Computed values

r2SCAN run on In5Gd3 (No. 63), 155Gd Mössbauer parameters finished: ⟨δ⟩ relative to the SmPd3 source = 0.55 mm/s
WC run on NiNbGe (No. 62), +2% isotropic strain within the (001) plane finished: theoretical bandgap = 0.0 eV
r2SCAN with HSE06 band edges run on Mg2VN3 (Cmc21), O on N's site, site 8b at 0.15 0.18 0.58 (remark: further charges may be stable) finished: number of unpaired electrons (q = +1) = 0.00, number of unpaired electrons (q = 0) = 1
PBEsol run on ZnMnSr2O2Se2 (No. 8) finished: bulk modulus K = 61 GPa